- Nb5Ru4B [P2_1/m]: r2SCAN net magnetization 0.00 Bohr magnetons per atom
- Zn2In2S5 [R3m]: r2SCAN+rVV10 and r2SCAN effective e33 along the optimum direction 1.10 C m⁻², effective d33 along the optimum direction 13.4 pC/N, largest shear piezoelectric strain coefficient 11.4 pC/N, hydrostatic d coefficient magnitude 9.2 pC/N, effective g33 along the optimum direction 105 mV m/N, highest electromechanical coupling constant K² (thickness mode) 10.2 %
- LaPdNiP2 [I-4m2]: PBEsol calculated density 7.577 g/cm^3, average nearest-neighbor distance ⟨dNN⟩ 2.511 angstrom, length of lattice vector a 4.069 angstrom, lattice parameter c 9.688 angstrom, mean distance between the palladium site and the 4 closest atoms 2.390 angstrom
- Pt8Si2B [C2/m]: r2SCAN bulk modulus K 227 GPa
- CdSiN2 [Pna2_1], hole carriers: r2SCAN+SOC Seebeck coefficient at 600 K and a carrier concentration of 1e+18 cm⁻³ 704 μV/K, Seebeck coefficient at 600 K and a carrier concentration of 1e+19 cm⁻³ 506 μV/K, Seebeck coefficient at 600 K and a carrier concentration of 1e+20 cm⁻³ 311 μV/K, Seebeck coefficient at 600 K and a carrier concentration of 1e+21 cm⁻³ 136 μV/K
- TiTa2V3N6 [P3m1], constrained to the TiTa2Nb3N6 lattice: HSE06 calculated bandgap energy 0.00 eV
- 8H-BaMnO3, T/K = 300: r2SCAN+U frequency ω at which the normalized cumulative κL of 100 nm grains reaches 50% 91 cm-1, frequency ω at which the normalized cumulative κL of 100 nm grains reaches 90% 363 cm-1
- Li2HfF6 [P-31m], substitutional Mg impurity at the Li site (MgLi): r2SCAN with HSE06 band edges (remark: further charges may be stable) emission bandwidth at 300 K for hole capture by a center of charge 0 0.82 eV
- MgNbRu2 [Fm-3m]: r2SCAN reflectance at 450 nm 56 %, reflectance at 550 nm 55 %, reflectance at 633 nm 55 %, reflectance at 650 nm 55 %
- CoVTe4 [Pmn2_1]: HSE06 calculated bandgap energy 0.00 eV
- Ti5Fe4Au [P4/mmm]: AM05 E_form -0.45 eV/atom
- ZrTiN2 [R-3m]: r2SCAN thermal pressure coefficient along the a axis at 300 K 5.8 MPa/K, compressive thermal stress along b per unit temperature rise in a fixed cell at 300 K 5.8 MPa/K, temperature derivative of thermal pressure in the c direction at 300 K 5.9 MPa/K